DFT results

Calculations on pyrochlore Lu₂Mn₂O₇ with a test of r2SCAN's magnetic order (no splitting calculated) (remark: not an altermagnet) yield a mean altermagnetic splitting in HSE06 of 0.000 eV.